Compound, Symmetry, Theory, Reflectivity (450 nm) [%], Reflectivity (550 nm) [%], Reflectivity (633 nm) [%], Reflectivity (650 nm) [%]
orthorhombic Ni₄B₃, -, DFT (r2SCAN), 52, 57, 59, 59
TmCuGe, No. 194, DFT (r2SCAN), 40, 56, 62, 61
Ca₃Pd₆PtB₂, No. 166, DFT (r2SCAN), 51, 59, 58, 59
CaMg2In8, C2/m, DFT (r2SCAN), 84, 84, 85, 85